DFT results

Mn$_3$ZnS$_2$Te$_2$ [Pm], +2.4% [001]/[010] shear strain by HSE06 => magnetization M 0.00 Bohr magnetons per atom
BiMnO$_3$ [R3] by r2SCAN+U => magnetization M 0.80 Bohr magnetons per atom [observed: BiMnO3 (phase not stated): saturation moment per atom = 0.72 μB (bulk, low temperature, per perovskite unit cell)]